Calculated properties

| Crystal | Symmetry | Functional | Result |
|---|---|---|---|
| C₁₂H₁₃ClN₂OS | P1̄, #2 | r2SCAN + SOC | valence-band spin splitting 0.00 meV; valence-band spin-splitting strength αv 0.00 eV Å; spin-splitting energy ΔE (CB) 0.00 meV; CB spin-splitting coefficient α 0.00 eV Å |
| Ga3O3N | P-6 | r2SCAN + SOC | valence-band spin splitting 0.00 meV; spin-splitting energy ΔE (CB) 0.00 meV |